| crystal | symmetry | theory | spin polarisation of the current, negative for the minority spin [%] | lowest plasma frequency of any direction [eV] | highest plasma frequency of any direction [eV] | resistivity times mean free path [10⁻¹⁶ Ω m²] | resistivity times mean free path, along the best axis [10⁻¹⁶ Ω m²] | resistivity times mean free path, along the worst axis [10⁻¹⁶ Ω m²] |
|---|---|---|---|---|---|---|---|---|
| η-Ti₃Cu₃O | - | r2SCAN | 7 | 2.63 | 2.63 | 18.0 | 18.0 | 18.0 |
| CaLa4N4 | I4/m | r2SCAN | -1 | 2.25 | 3.01 | 34.5 | 25.5 | 41.9 |